Computed values

NaScHfO₄ [Cmc2₁, orthorhombic] / DFT-r2SCAN / conventional cell volume (28 atoms): 338.5 Å³
Y₃Zn₂Si [P4/mmm, tetragonal] / GAM / conventional cell volume: 133.1 Å³ / number of atoms in the cell: 6 / volume per atom: 22.18 Å³
TaTi2Fe [Ama2] / DFT-r2SCAN / conventional cell volume (Z = 4): 243.4 Å³ / volume per atom: 15.21 Å³
TiBi4 [Ibam] / HSE06+D3(BJ) / conventional cell volume (Z = 4): 522.4 Å³
As4S3O [P1] / rVV10 / conventional cell volume (Z = 1): 181.9 Å³
Al₈BC₅ [R3̄m, rhombohedral] / r²SCAN+rVV10 / conventional cell volume (hexagonal axes): 492.7 Å³ / number of atoms in the cell: 42
KSb [P2₁/c, monoclinic] / vdW-DF3-opt2 / conventional cell volume: 597.9 Å³ / number of atoms in the cell: 16 / volume per atom: 37.37 Å³
Zr₄NbC₄ [I4/m, tetragonal] / DFT-r2SCAN / conventional cell volume (18 atoms): 253.8 Å³
Ta₂CO [P3m1, trigonal] / DFT-r2SCAN / conventional cell volume: 54.36 Å³ / number of formula units Z: 1 / volume per atom: 13.59 Å³
TaRu2Al6 [Fmmm] / DFT-PBEsol / conventional cell volume: 528.7 Å³ / number of atoms in the cell: 36
LaBi₂O₄Cl [P4/mmm, tetragonal] / r²SCAN+D4 / conventional cell volume: 141.3 Å³ / number of formula units Z: 1 / volume per atom: 17.66 Å³
Ta3NbN2 [P3m1] / optPBE-vdW / conventional cell volume: 82.26 Å³ / number of formula units Z: 1
CsMg4Bi3 [P4/mmm] / DFT-HSE06 / conventional cell volume (Z = 1): 271.7 Å³ / volume per atom: 33.96 Å³
TiCuSiAs [P4/nmm, tetragonal] / DFT-r2SCAN / conventional cell volume (8 atoms): 116.6 Å³
LiPd2In [Fm-3m] / WC / conventional cell volume: 245.4 Å³ / number of formula units Z: 4
BHS [Cc] / DFT-r2SCAN / conventional cell volume (24 atoms): 270.2 Å³ / volume per atom: 11.26 Å³
HfOS [Pnma] / r²SCAN+rVV10 / conventional cell volume: 171.8 Å³ / number of formula units Z: 4
Ba₄Mg₃CoF₁₆ [Cm, monoclinic] / PBE+U / conventional cell volume: 731.5 Å³ / number of formula units Z: 2
YLuAu₆ [Pmm2, orthorhombic] / DFT-PBEsol / conventional cell volume (Z = 1): 150.5 Å³ / volume per atom: 18.82 Å³
TaWN [P4/nmm, tetragonal] / DFT-PBEsol / conventional cell volume: 73.54 Å³ / number of formula units Z: 2
Cu₈As [I4/mmm, tetragonal] / MACE-MPA-0 (machine-learned potential) / conventional cell volume: 224.5 Å³ / number of atoms in the cell: 18
Na₂Cu(NO₃)₄ [P2₁/c, monoclinic] / r²SCAN+U / conventional cell volume: 481.1 Å³ / number of formula units Z: 2
Be [P6₃/mmc, hexagonal] / PW91 / conventional cell volume: 15.83 Å³ / number of atoms in the cell: 2 / volume per atom: 7.914 Å³
CaCl₂ [Fm3̄m, cubic] / DFT-PBEsol / conventional cell volume (12 atoms): 291.3 Å³ / volume per atom: 24.28 Å³